DFT results

compound; symmetry; experiment; theory; formation energy [eV per atom]
Al1 As3 Ga3 Sb1; Pm; -; r2SCAN; -0.41
Ca1 O3 Te1; P2₁/c; Ca1 O3 Te1 (phase not stated): formation enthalpy = -1123 kJ/mol; PBEsol; -2.03
Ga8 Pt3 Sr3; Immm; -; r2SCAN; -0.69
Ni3 Te4; R-3m; -; r2SCAN+rVV10; -0.19
As4 O5; P2₁/m; -; HSE06+D3(BJ); -1.02
Cu1 Sc3; Immm; -; r2SCAN; -0.08
Fe2 Ir1 Mn1 O6; Ibca; -; r2SCAN+U; -1.53
Ag1 Cu1 Si1; P6₃/mmc; -; r2SCAN; 0.26
BaCaZnAs2; Cmc21; -; r2SCAN+rVV10; -1.20
Ag3 In1 Zr1; Cmcm; -; r2SCAN; -0.10
NiPdGaAl; F-43m; -; SevenNet-l3i5 (machine-learned potential); -0.59
Ac1 O4 Ta1; Pca2₁; -; r2SCAN; -3.52